α-AgGaO2 [R-3m], temperature: 300, carriers: electrons, doping: 19
functional: r²SCAN
n-type power factor anisotropy at 300 K (AMSET, best-axis peak over worst-axis value at the same doping): 1.9
zT_max (n-type, 300 K, assumed κ_lat): 0.13
electron deformation potential: 7.6 eV
electronic dielectric constant supplied to AMSET: 5.6
ε_static as supplied to AMSET: 10.6
effective polar phonon energy: 62 meV